Calculated properties

Formula & Symmetry & Functional & Result \\
\hline
Na3Cu3P2S8 & P1 & hybrid DFT (HSE06) & unit cell volume (Z = 1) 330.0 Å³ \\
Hg3(SO4)2(OH)2·H2O & C2/c & r2SCAN+rVV10 & cell volume (Z = 4) 892.0 Å³ \\
BaCaTi2N4 & P4mm & DFT (r2SCAN) & cell volume 118.1 Å³; number of formula units Z 1; volume per atom 14.76 Å³ \\
Rh$_5$Pt & P4/mmm, no. 123 & DFT (r2SCAN) & unit cell volume (Z = 1) 83.88 Å³; volume per atom 13.98 Å³ \\
LaRu$_2$As$_2$ & I4/mmm, no. 139 & DFT (r2SCAN) & cell volume (10 atoms) 190.9 Å³; volume per atom 19.09 Å³ \\
HfW & Cmmm & DFT (PBEsol) & cell volume V 71.35 Å³; number of atoms in the cell 4 \\
PaFeBi & F$\bar{4}$3m, no. 216 & DFT (r2SCAN) & unit cell volume 272.2 Å³; number of atoms in the cell 12; volume per atom 22.68 Å³ \\
WCrIr$_2$ & Pmm2, no. 25 & DFT (r2SCAN) & unit cell volume 57.20 Å³; number of atoms in the cell 4 \\
CaCu5-type LaNi$_5$ & - & hybrid DFT (HSE06) & unit cell volume 88.20 Å³; number of formula units Z 1 \\
Ru$_3$Ir & P$\bar{6}$m2, no. 187 & RPBE & volume of the unit cell 56.61 Å³; number of atoms in the cell 4; volume per atom 14.15 Å³ \\
NaIF$_6$ & R$\bar{3}$, no. 148 & DFT (r2SCAN) & unit cell volume (hexagonal axes, Z = 3) 382.6 Å³ \\
Na$_2$Sb$_2$Se$_3$S & Pm, no. 6 & DFT (PBEsol) & volume of the unit cell 196.2 Å³; number of atoms in the cell 8; volume per atom 24.52 Å³ \\
RbScSSe & R3m, no. 160 & SCAN+rVV10 & volume of the conventional unit cell (hexagonal axes) 307.0 Å³; number of atoms in the cell 12 \\
In$_6$Se$_7$ & P2$_1$/m, no. 11 & DFT (PBEsol) & cell volume 657.7 Å³; number of atoms in the cell 26; volume per atom 25.29 Å³ \\
ScBiSe3 & P21/m & DFT (r2SCAN) & cell volume 282.5 Å³; number of atoms in the cell 10 \\
BaRhSiH & P4/nmm, no. 129 & DFT (r2SCAN) & unit cell volume (8 atoms) 162.7 Å³ \\